Simulation summary

- Ba$_{3}$Bi$_{2}$O$_{6}$ (space group I4/mmm), p-type conduction: HSE06+SOC Seebeck coefficient at 900 K (doping 1e+18 per cm³) 489 μV/K, Seebeck coefficient at 900 K (doping 1e+19 per cm³) 330 μV/K, Seebeck coefficient at 900 K (doping 1e+20 per cm³) 137 μV/K